Calculations on Fe1 Ir1 (space group #221) with r2SCAN, harmonic yield a r2SCAN-calculated lowest optical vibrational frequency at Γ (minus sign for imaginary modes) of 239 cm⁻¹, a largest vibrational wavenumber at the Brillouin-zone centre (r2SCAN, LO shift omitted) of 239 cm⁻¹, a lowest cell-doubling phonon frequency (r2SCAN, negative if imaginary) of 45 cm⁻¹, a phonon ω_min (r2SCAN, negative if imaginary, else 0) of 0 cm⁻¹, a maximum phonon frequency (r2SCAN) of 286 cm⁻¹ and an average phonon frequency ⟨ω⟩ calculated with r2SCAN of 179 cm⁻¹.
With r2SCAN, harmonic, we obtain for Ca1 Pd5 (space group #191) a r2SCAN-calculated lowest optical vibrational frequency at Γ (minus sign for imaginary modes) of 52 cm⁻¹, a largest vibrational wavenumber at the Brillouin-zone centre (r2SCAN, LO shift omitted) of 273 cm⁻¹, a lowest cell-doubling phonon frequency (r2SCAN, negative if imaginary) of 31 cm⁻¹, a phonon ω_min (r2SCAN, negative if imaginary, else 0) of 0 cm⁻¹, a maximum phonon frequency (r2SCAN) of 290 cm⁻¹ and an average phonon frequency ⟨ω⟩ calculated with r2SCAN of 137 cm⁻¹.